DFT results

Calculations on Zn2RuHf3 in P4/mmm, No. 123 with TM yield a volume of the unit cell (Z = 1) of 102.2 Å³.

Calculations on GeSc2Te4 in I-4m2, No. 119 with PBEsol yield a volume of the unit cell (14 atoms) of 392.0 Å³.